As₃KSi₈ (space group P2₁/m) by DFT (r2SCAN) → net moment per formula unit 0.00 μB
KPtCl₆ (potassium platinum chloride) (space group C2/c) by r²SCAN+rVV10 → net moment per formula unit 0.83 μB
Y2MgPd2 (space group P4/mbm) by DFT (r2SCAN) → net moment per formula unit 0.00 μB
LiAgF4 (space group P21/c) by DFT (r2SCAN) → net moment per formula unit 0.00 μB
AuCo₈Ge₈Te₇ (space group P1) by DFT (r2SCAN) (remark: the magnetic order is undecided) → net moment per formula unit 1.00 μB
SrIr₂O₆ (strontium iridium oxide) (space group P3̄1m) by M06-SX → net moment per formula unit 0.00 μB
Ba₃TaCuAs₄ (barium tantalum copper arsenide) (space group P2₁2₁2₁) by hybrid DFT (HSE06) → net moment per formula unit 0.00 μB
In₇AlAs₈ (indium aluminum arsenide) (space group F4̄3m) by hybrid DFT (HSE06) → net moment per formula unit 0.00 μB
HgBa₂FeO₄ (mercury barium iron oxide) (space group P4/mmm) by RPBE (remark: another spin order may be lower) → net moment per formula unit 3.40 μB
Fe₅ZnO₈ (iron zinc oxide) (space group F4̄3m) by WC → net moment per formula unit 13.99 μB
Ti2MoIr (space group Fm-3m) by r²SCAN+rVV10 → net moment per formula unit 0.00 μB
Ca₂CoAl₃O₈ (calcium cobalt aluminum oxide) (space group P2₁) by DFT (r2SCAN) → net moment per formula unit 0.00 μB
AgBiTi₂O₆ (silver bismuth titanium oxide) (space group R3) by DFT (r2SCAN) → net moment per formula unit 0.00 μB
EuNbF₆ (europium niobium fluoride) (space group R3̄m) by DFT (r2SCAN) → net moment per formula unit 8.0 μB
InN₅P₂Si (space group P2₁2₁2₁) by DFT (r2SCAN) → net moment per formula unit 0.00 μB
Sr₃CoO₆ (strontium cobalt oxide) (space group C2/m) by DFT (PBEsol) (remark: another spin order may be lower) → net moment per formula unit 3.0 μB